| compound | theory | remark | n-type SBH [eV] | p-type SBH [eV] |
|---|---|---|---|---|
| bcc W(110)/cubic ZnS(110) stack | r2SCAN+rVV10 with HSE06 band edges | this method failed a lab check: a barrier's change between two metals on one substrate | 0.669 | 2.73 |